Computed values

Within r²SCAN with hybrid band edges, amorphous Ti0.9Mg0.1O1.9 on InP (remark: a learned potential made the glass; this method failed its lab check) is found to have an electron barrier of 1.153 eV and a hole barrier of 2.168 eV. Within DFT-r2SCAN, the (0001) surface of Hf5AgSn3 [P63/mcm] (remark: perhaps lowered by a distortion) is found to have a surface energy of 1.58 J/m². the Hf-Rh-Pd-Al compound Hf$_3$RhPd$_2$Al$_3$ [P-62m] was studied in DFT-r2SCAN, where its electrons per atom (filled shells, Al 3p) equals 2.3 and its band centre from the Fermi level (filled shells, Al 3p) equals -3.25 eV. Within PET-OMat-S (machine-learned potential), the Ba-Ag-Au-Bi compound Ba$_4$AgAu$_2$Bi [R3m] (R3m ordering, 75% unlike pairs) is found to have a transverse speed of sound in a polycrystal of 1.140 km/s and an elastic Debye temperature of 115.4 K. Within r²SCAN+rVV10, the LaGa$_2$ (10-11)/hexagonal CuAlO$_2$ (10-10) interface is found to have a shortest distance across of 2.32 Å and an interface dipole of -0.0579 eV. Ag2B2Se3S [C2] was studied in DFT-r2SCAN, where its elastic constant (C46) equals -11.5 GPa. P4/mmm TiAl(110) on R-3m TlBiTe2(10-14) was studied in r²SCAN+rVV10, where its shortest distance across equals 2.67 Å and its interface dipole equals -0.08 eV. the La-Y-In compound La$_6$YIn$_2$ [C2/m] was studied in DFT-r2SCAN (remark: metallic, and in good metals electrons carry most of the heat), where its bulk over shear modulus equals 1.83, its longitudinal sound speed equals 3.03 km/s, its transverse sound speed equals 1.70 km/s, its mean sound speed equals 1.90 km/s, its Debye temperature equals 176 K and its minimum lattice thermal conductivity equals 0.35 W/(m K).